Simulation summary

With SevenNet-l3i5 (machine-learned potential), we obtain for trigonal Al3 Ni2 Rh1 (space group P3̄m1) a V/N of 12.7 A^3/atom.